## monoclinic Ag₂HgGeTe₃S (010) surface [Cm]
the study of adsorption in HSE06 (starting from r2SCAN+rVV10's structures) results
remark: at this coverage
H adsorption energy (HSE06): 0.77 eV

## tetragonal Ta-Mo compound Ta₅Mo₁₁ (110) surface [P4/mmm]
the study of adsorption in HSE06 (starting from r2SCAN's structures) results
H adsorption energy (HSE06): -0.996 eV

## triclinic Pd-Sn compound Pd₁₃Sn₂ (120) surface [P1̄]
the study of adsorption in HSE06 (starting from r2SCAN's structures) results
H adsorption energy (HSE06): -0.77 eV
CO adsorption energy (HSE06): -2.085 eV
ΔE_ads(H) − ΔE_ads(CO) (HSE06): 1.31 eV

## hexagonal Hf-Ni-Ga compound HfNiGa (112̄1) surface [P6̄2m]
the study of adsorption in HSE06 (starting from r2SCAN's structures) results
H adsorption energy (HSE06): -1.196 eV